r2SCAN gives Y2Pt9Al16 (Immm) a plasma energy of 3.98 eV, a square root of the mean-square Fermi velocity of 6.47 ×10⁵ m/s, a ρλ of 21.6 ×10⁻¹⁶ Ω m², a minimum plasma frequency of 2.13 eV, a highest plasma frequency ωp in any direction of 5.78 eV and a product of resistivity and electron mean free path along the most favourable axis of 10.9 ×10⁻¹⁶ Ω m². HSE06 predicts that thallium cobalt trichloride (P6_3/mmc, #194) has a magnetization M of 0.60 μB per atom. r2SCAN gives K2TcN3 (Cmcm) an average net Bader charge per K atom of 0.83 e, an average net Bader charge per Tc atom of 1.97 e and an average net Bader charge per N atom of -1.21 e. the study of a defect (r2SCAN, against HSE06's band edges) predicts that substitutional Li on the Zn site in ordered Cd0.5Zn0.5SiAs2 (I-4, #82) has a defect formation energy at mid-gap under the most favorable growth conditions of -0.06 eV and a mid-gap defect formation energy minimised over sites and allowed chemical potentials of -0.06 eV. r2SCAN + spin-orbit coupling predicts that holes in the valence band of lithium copper arsenide Li2CuAs (P6_3/mmc, #194) (remark: The undoped crystal's own electrons and holes change the coefficient by 10 μV/K or more up to 10²¹ per cm³ at 300 K, up to 10²¹ at 600 K and up to 10²¹ at 900 K, and the second set's often at heavier doping and lower temperature too. Those values hang on the overlap, and on giving electrons and holes the same relaxation time. r2SCAN can close a real gap. HSE06 gives these bands no gap) has an absolute Seebeck coefficient S(T = 300 K) at doping level N = 1e+18 cm⁻³ of 23 μV K⁻¹, an absolute Seebeck coefficient S(T = 300 K) at doping level N = 1e+19 cm⁻³ of 23 μV K⁻¹, an absolute Seebeck coefficient S(T = 300 K) at doping level N = 1e+20 cm⁻³ of 22 μV K⁻¹ and an absolute Seebeck coefficient S(T = 300 K) at doping level N = 1e+21 cm⁻³ of 13 μV K⁻¹. HSE06 gives substitutional Sc on the Hf site in OI-hafnia a trap level Et − Ev (-/+) of 1.06 eV and a trap depth Ec − Et (-/+) of 4.91 eV. r2SCAN+U gives K2Mn3(HPO3)4 (R-3m) an electron density-of-states effective mass of 5.1 m0, an effective density of states for electrons at T = 300 K of 2.9e+20 cm^-3, an energy difference from the first conduction band to the next with the same spin of 0.22 eV, a mh of 26 m0, a hole density-of-states effective mass of 14 m0 and a valence-band effective DOS at 300 K of 1.3e+21 cm^-3. r2SCAN gives the Ba-Ag-Au compound Ba8Ag5Au (I-4, #82) a 5p orbital population per Ba atom (occupied states) of 6.0, a normalized first moment of the occupied Ba 5p projected density of states about EF of -14.58 eV, a 4d orbital population per Ag atom (occupied states) of 9.9, a normalized first moment of the occupied Ag 4d projected density of states about EF of -5.06 eV, a 5d orbital population per Au atom (occupied states) of 9.9 and a normalized first moment of the occupied Au 5d projected density of states about EF of -4.66 eV. SevenNet-l3i5+D3(BJ) (machine-learned potential) gives TiP2O6F2 (P-3m1, #164) (-0.75% (0001) biaxial strain) a minimum optical phonon frequency ω_min at the Γ point (imaginary modes negative) of -68.66 cm⁻¹. r2SCAN+rVV10 predicts that the (111) surface of gold tantalum telluride Au3TaTe4 (P-43m, #215) (Ta termination above 4 Te and, on the other side, 3 Au termination above 4 Te) has a surface energy γ̄ (mean of top and bottom surfaces) of 0.55 J m⁻² and a half the trace of the mean surface stress tensor (tensile positive) of -0.2 N/m. r2SCAN+rVV10 with HSE06 band edges predicts that Cu2ZnGeTe4(001) (I-4)/ScF3(100) (Pm-3m) has a valence band lineup (film measured from the substrate) of 6.42 eV and a conduction band lineup (film measured from the substrate) of -1.98 eV. r2SCAN+rVV10 with HSE06 band edges predicts that substitutional O on the Cl site in NbSeCl3 (P2/c, #13) (Wyckoff position 4g (0.25, 0.05, 0.8), chemical potential limit giving the lowest defect formation energy) has a formation energy at the VBM for charge state +1 of 1.06 eV, a formation energy at the VBM for charge state 0 of 1.27 eV and a formation energy at the VBM for charge state -1 of 2.44 eV. HSE06 gives silicon monotelluride (Cmc2_1, #36) a HSE06 conduction-band complexity factor of 3.3, a smallest principal electron effective mass (HSE06) of 0.16 m0, a largest principal electron effective mass (HSE06) of 0.39 m0, a smallest HSE06-calculated vertical energy difference between the electron band and the next band near the CB edge of 0.63 eV, an assured electron Fermi-surface complexity factor Nv*K* at the HSE06 level of 3.3 and an assured electron density-of-states effective mass (HSE06) of 0.56 m0. r2SCAN gives the (100) surface of potassium mercury tin selenide K2HgSnSe4 (I-42m, #121) a surface energy σ of 0.22 J m⁻². r2SCAN gives Cd2Zn3O5 (Cm) (+1.2% uniaxial strain along [100]) (remark: without LO-TO splitting) an ω_max(Γ) of 544 cm⁻¹. r2SCAN gives the niobium rhodium germanide NbRh5Ge (P4/mmm, #123) a mean imaginary dielectric constant ε₂ due to interband transitions at wavelengths of 800 to 2500 nm of 39. r2SCAN with HSE06 band edges gives a vacant O site in magnesium niobium oxide Mg3Nb2O8 (Cmce, #64) (8f site at (0, 0.24, 0.23)) (remark: further charges may be stable) a ZPL (h⁺ capture at q = +1) of 4.22 eV, a relaxation energy for hole capture in charge state +1 of 0.94 eV, a mean phonon energy of the q → q + 1 hole-capture transition with q = +1 of 76 meV, a lower bound to the Huang-Rhys S factor for hole capture at a centre in charge state +1 of 12.3, a classical barrier for nonradiative hole capture in charge state +1 of 2.85 eV and a luminescence peak if a centre of charge +1 captures a hole radiatively of 3.28 eV. SevenNet-l3i5 (machine-learned potential) predicts that tricobalt nitride (P6_322, #182) (+1.6% (10-10) biaxial strain) has an E(ε) − E(0) of 2.701 meV per atom and a mean in-plane normal stress in the tension-positive convention of 2.848 GPa. r2SCAN with HSE06 band edges gives the vacancy in alpha-boron (R-3m, #166) (site multiplicity 18, Wyckoff letter h, frac. coords 0.14 0.86 0.14) a number of unpaired spins in charge state 0 of 1, a number of unpaired spins in charge state -1 of 0.00 and a number of unpaired spins in charge state -2 of 1. r2SCAN+D3(BJ) gives substitutional Ag on the Sb site in famatinite Cu3SbS4 (I-42m, #121) (site fraction 1/4) a mean density of states in a window of roughly ±0.4 eV centred on EF of 0.406 states/eV per atom. r2SCAN gives the (001) surface of Ni5SbSe2 (I4/mmm) (no spin) a surface energy σ of 0.07 J m⁻². r2SCAN+rVV10 with HSE06 band edges predicts that Hf3Te2(001) (I4/mmm) on top of V2O5(001) (P2_1/m) (remark: this method failed a lab check: a barrier's change between two metals on one substrate) has an n-type Schottky barrier height of 0.34 eV and a p-type Schottky barrier height of 2.49 eV. r2SCAN+rVV10 shifted to the HSE06 gap predicts that the cesium sodium zirconium bromide Cs2NaZrBr6 (Fm-3m, #225) has a direct absorption coefficient at 589 nm of 5.0 per μm and an ideal solar cell efficiency for a 0.5 μm thick absorber with direct absorption only of 10.1 %. r2SCAN predicts that the cesium potassium aluminum fluoride CsK2AlF6 (P2_1/c, #14) has an electron band mass of 0.58 m0.